First-principles data

With DFT-r2SCAN, we obtain for IrSi3As2 (P1, no. 1) a rms displacement along one axis at 298 K (Ir) of 0.058 Å, a rms displacement along one axis at 298 K (Si) of 0.070 Å and a rms displacement along one axis at 298 K (As) of 0.067 Å.
With DFT-r2SCAN, we obtain for Rh2Pt (Immm, no. 71) a plasma frequency of 8.55 eV, a rms Fermi velocity of 5.13 ×10⁵ m/s, a resistivity times mean free path of 3.68 ×10⁻¹⁶ Ω m², a lowest plasma frequency of 8.34 eV, a highest plasma frequency of 8.77 eV and a resistivity times mean free path along best axis of 3.45 ×10⁻¹⁶ Ω m².
With r²SCAN+rVV10, we obtain for the Au (001)/Ta2Si (101) interface a work of separation of 3.44 J/m², a work of adhesion (at most twice the metal's surface energy) of 2.79 J/m², a contact angle of 0 degrees and a spacing of 1.67 Å.
With r²SCAN+U, we obtain for NaCd2MoF8 (Cmmm, no. 65) an other spins edge below the valence band top of 2.15 eV and an other spins edge above the conduction band bottom of 0.14 eV.
Calculations on K3TaTe3S (R3m, no. 160) with r²SCAN+rVV10 shifted to the HSE06 gap yield a refractive index at long wavelengths of 2.31, an electronic permittivity of 5.35, a refractive index at 589 nm of 2.73, a birefringence at long wavelengths of 0.175, a birefringence at 589 nm of 0.493 and an onset of direct absorption at 1 per μm of 2.00 eV.
With DFT-r2SCAN, we obtain for V4Sn2CN (P-3m1, no. 164) a plasma frequency of 3.52 eV, a rms Fermi velocity of 3.58 ×10⁵ m/s, a resistivity times mean free path of 15.8 ×10⁻¹⁶ Ω m², a lowest plasma frequency of 2.29 eV, a highest plasma frequency of 3.99 eV and a resistivity times mean free path along best axis of 11.9 ×10⁻¹⁶ Ω m².
Calculations on NaI3O8 (P-4, no. 81) with DFT-r2SCAN yield a rms displacement at 298 K (Na, c) of 0.168 Å, a rms displacement at 298 K (Na, perpendicular to c) of 0.143 Å, a rms displacement at 298 K (I, c) of 0.108 Å, a rms displacement at 298 K (I, perpendicular to c) of 0.112 Å, a rms displacement at 298 K (O, c) of 0.146 Å and a rms displacement at 298 K (O, perpendicular to c) of 0.146 Å.
Calculations on RuHCl6 (C2/m) with r²SCAN+rVV10 yield a largest spin moment within a sphere of 1.61 μB.